First-principles data

With HSEsol, we obtain for YPSe<sub>4</sub> (space group P-1) (P = 0.5 GPa) a theoretical band gap E<sub>g</sub> of 2.02 eV.
With HSE06, we obtain for SrBiO<sub>3</sub> (space group R-3c) a theoretical band gap E<sub>g</sub> of 0.00 eV.
Calculations on Ca<sub>3</sub>La(CN<sub>2</sub>)<sub>2</sub>F<sub>5</sub> (space group Cm) with HSE06 yield a theoretical band gap E<sub>g</sub> of 5.49 eV.
Calculations on TlIn<sub>5</sub>Br<sub>6</sub> (space group C2/m) with r²SCAN+rVV10 yield a theoretical band gap E<sub>g</sub> of 1.32 eV.